* CaTaN2 (space group R-3m): r2SCAN, quasi-harmonic to first order, at constant pressure, with the electrons' part, if any heat capacity at constant pressure at 300 K by r2SCAN 81.6 J/(mol K)
* Ta2MoPt (space group P4/mmm): PBEsol+DMFT electronic heat capacity coefficient γ 8.892 mJ/(mol K²)